Rb3Y2InS6 (C2/m)
functional: r²SCAN+rVV10
electron mass (along b): 0.51 m_e
electron mass (along a): 0.52 m_e

Pr2 S6 Tb1 Tl3 (C2/m, No. 12)
functional: r²SCAN+rVV10
electron mass (along a): 0.65 m_e
electron mass (along b): 0.76 m_e
electron mass (normal to the ab plane): 5.8 m_e

calcium hydrosulfide (Ca(SH)₂) (P3̄m1, No. 164)
functional: r²SCAN+rVV10
electron mass (in the ab plane): 0.59 m_e
electron mass (along c): 0.83 m_e

C12H14ClNO2S (P-1)
functional: r²SCAN+rVV10
electron mass (at 5° from [110]): 2.7 m_e
electron mass (at 16° from [1−10]): 12 m_e
electron mass (at 5° from the normal to the ab plane): 36 m_e

Cl1 F8 Nb1 (Pcca, No. 54)
functional: r²SCAN+rVV10
electron mass (along a): 4.3 m_e
electron mass (along c): 7.5 m_e
electron mass (along b): 26 m_e

Br8 Cs1 Ga2 Tl1 (R3̄, No. 148)
functional: r²SCAN+rVV10
electron mass (in the ab plane): 0.48 m_e
electron mass (along c): 0.80 m_e

Al2 Ca3 N4 (P2₁2₁2₁, No. 19)
functional: r2SCAN
electron mass (along b): 0.38 m_e
electron mass (along c): 0.41 m_e
electron mass (along a): 0.42 m_e

Ag2 F11 La1 (Ibam, No. 72)
functional: r2SCAN
electron mass (along c): 3.8 m_e
electron mass (along b): 6.9 m_e
electron mass (along a): 9.3 m_e